Simulation summary

At the r2SCAN level, LaMn4Sb12 [Im-3] shows a net moment of 0.00 μB per atom.

At the r2SCAN+rVV10 level, FePtNi10 [C2/m, No. 12] (-2.4% uniaxial strain along [010], other dimensions held) shows a net moment of 0.90 μB per atom.

At the r2SCAN+rVV10 level, Sc2SnSiSe6 [P-1, No. 2] shows a net moment of 0.00 μB per atom.